Simulation summary

optPBE-vdW predicts that monoclinic In2BNP2 in Cm (uniaxially strained by -1.5% along [001]) has a cell volume per atom of 17.6 Å³ per atom.
r²SCAN predicts that tetragonal Al9Ir2La in I4_1/amd has an enthalpy of formation of -0.64 eV/atom.
r²SCAN predicts that cubic Zn4MnMg in F-43m has a highest spin moment in any atom-centred sphere of 4.12 μ_B.
HSE06 gives a selenium vacancy defect in monoclinic Sc2Se2S in C2/m (remark: further charges may be stable) a (2+/1+) defect level above the top of the valence band of 1.48 eV, a (2+/1+) defect level below the bottom of the conduction band of 0.05 eV, a (1+/0) defect level above the top of the valence band of 1.52 eV and a (1+/0) defect level below the bottom of the conduction band of 0.01 eV.
r²SCAN+D3(BJ) predicts that rhombohedral Se in R-3 (under 4 GPa) has a frequency of the lowest Γ-point optical mode (negative values denote imaginary frequencies) of 92.86 cm⁻¹.
r²SCAN+rVV10 predicts that monoclinic OsTlBr6 in C2/c has a cell volume per atom of 30.4 Å³ per atom.
r²SCAN gives monoclinic GaIr2La2 in C2/c an absolute value of the nuclear quadrupole coupling constant of gallium of 21.7 MHz and a highest pure quadrupole resonance frequency of gallium of 10.9 MHz.
r²SCAN+SOC gives n-type conduction in tetragonal MoSc2O6 in P4_2/mnm a S at carrier concentration 1e+18 cm⁻³ and T = 300 K of -674 uV/K, a S at carrier concentration 1e+19 cm⁻³ and T = 300 K of -475 uV/K, a S at carrier concentration 1e+20 cm⁻³ and T = 300 K of -280 uV/K and a S at carrier concentration 1e+21 cm⁻³ and T = 300 K of -108 uV/K.
HSE06 gives Al2AsSb in P3m1 (-1% biaxial strain in the (0001) plane) a calculated band gap of 1.04 eV.
r²SCAN with HSE06 band edges predicts that Ir on CdS(000-1) (remark: this method failed a lab check: a barrier's change between two contacts on one III–V crystal; this method failed a lab check: a barrier's change between two nitrides or other such compounds on Si or Ge) has a Φ_Bn of 0.46 eV and a Φ_Bp of 1.70 eV.
r²SCAN+rVV10 predicts that monoclinic GaLa3Sb in P2_1/m has a free-carrier plasma frequency of 1.91 eV, an rms Fermi velocity ⟨v_F²⟩^(1/2) of 3.23 ×10⁵ m/s, a product of resistivity and mean free path of 45.4 ×10⁻¹⁶ Ω m², a minimum plasma frequency of 1.32 eV, a largest intraband plasma frequency of 2.53 eV and a ρ_0λ along the best axis of 26.0 ×10⁻¹⁶ Ω m².
r²SCAN gives olivine MgLiPO4 a V_zz(Li) of -0.076 ×10²¹ V/m², a quadrupole asymmetry parameter for lithium of 0.24, an absolute value of the nuclear quadrupole coupling constant of lithium of 0.073 MHz, a highest pure quadrupole resonance frequency of lithium of 0.037 MHz, a V_zz(Mg) of 1.14 ×10²¹ V/m² and a quadrupole asymmetry parameter for magnesium of 0.16.
r²SCAN predicts that trigonal InGeIrO6 in P-31c has a number of electrons in occupied 5s states per In atom of 0.5, an occupied In 5s band center relative to the valence band maximum of -6.46 eV, a number of electrons in occupied 5p states per In atom of 0.7, an occupied In 5p band center relative to the valence band maximum of -5.06 eV, a number of electrons in occupied 4s states per Ge atom of 0.6 and an occupied Ge 4s band center relative to the valence band maximum of -8.41 eV.
r²SCAN gives monoclinic Cu3In2P4O16 in P2_1/c a magnetic moment per atom of 0.00 μB per atom.
r²SCAN+U+rVV10 predicts that rhombohedral NiCl2 in R-3m has a net magnetisation M of the isolated layer of 2 μB per formula unit, a layer thickness d (between outermost atomic centres) of 2.66 Å, a lattice strain on going from bulk to free-standing monolayer of 0.0 %, an interlayer distance in the bulk crystal of 5.74 Å and a closest atomic contact between neighboring layers of 3.68 Å.
r²SCAN gives cubic In5MgS8 in F-43m an imaginary part of the interband dielectric function at 3 eV of 0.86 and an imaginary part of the interband dielectric function at 5 eV of 8.0.
r²SCAN predicts that trigonal AlK2F6 in P-3m1 has a cell volume per atom of 13.6 Å³ per atom.
HSE06 predicts that Sc2SbN in P4/nmm has a calculated band gap of 0.00 eV.
PBEsol predicts that wurtzite MgTe ((0001) biaxial strain, ε = +0.75%) has a frequency of the lowest Γ-point optical mode (negative values denote imaginary frequencies) of 37.02 cm⁻¹, a κ_l,avg (300 K) of 8.938 W/m-K, a κ_lat ⊥ c at room temperature of 8.486 W/m-K, a c-axis lattice thermal conductivity at room temperature of 9.841 W/m-K and a mean phonon thermal conductivity κ_ph at room temperature, excluding phonon-isotope scattering of 9.194 W/m-K.
r²SCAN+U predicts that Cr2ReO6 in P42/mnm (at 300 K) has a median MFP of heat-carrying phonons of 160 nm, a median velocity of the phonons responsible for heat conduction of 3.9 km s⁻¹ and a median relaxation time of heat-carrying phonons of 41 ps.
r²SCAN predicts that rhombohedral Ba2BN2Br in R-3m has a calculated band gap of 2.64 eV.
HSE06 predicts that oxygen-site fluorine in 3R-ScAgO2 has a (1+/0) defect level above the top of the valence band of 2.91 eV, a (1+/0) defect level below the bottom of the conduction band of 0.60 eV, a (0/1−) defect level above the top of the valence band of 3.13 eV and a (0/1−) defect level below the bottom of the conduction band of 0.39 eV.
r²SCAN gives RbLiF3 in P21/c an enthalpy of formation of -2.42 eV/atom.
r²SCAN+U gives orthorhombic NiGeO3 in Pmma a mean Ni Bader volume of 9.5 Å³, a mean Ge Bader volume of 7.5 Å³ and a mean O Bader volume of 12.8 Å³.